Calculated properties

Compound; Symmetry; System; Functional; Result; measured
MgZnSe₂; R3̄m; neutral Mg-on-Zn antisite defect, periodic cell with 28 atoms; GGA-PBE; "calculated widest gap near the Fermi level 0.503 eV; calculated gap between filled and empty levels 0.503 eV"; -
In4GaP5; R3m; -; r²SCAN; calculated band gap 0.87 eV; Ga0.2In0.8P (alloy, F-43m): band gap = 1.54 eV (single crystal, 300 K, direct, absorption)
MgSiO3; R-3c; -; GGA-PBE; mean electron effective mass 0.37 electron masses; -
CsCoFeO₄; I4̄; transition: Curie; r²SCAN linear response; "Curie-Weiss temperature by linear response -2232 K; magnon bandwidth by linear response 306 meV"; -
zinc blende ZnS; -; +2.4% biaxial (001) strain at constant perpendicular cell length; GGA-PBEsol; calculated band gap 1.84 eV; unstrained ZnS (β, F-43m): band gap = 3.6 eV (0 K)
Dy2O2IBr; Pmma; -; GGA-PBE; volume 27.9 Å³ per atom; -
antifluorite Li2S; Fm-3m; +3% biaxial strain in the (110) plane; HSE06@PBE; calculated smallest direct gap 5.017 eV; -
Sr₂WO₅; P2₁/m; -; r²SCAN; "density 5.49 g/cm³; cohesive energy 6.07 eV/atom"; -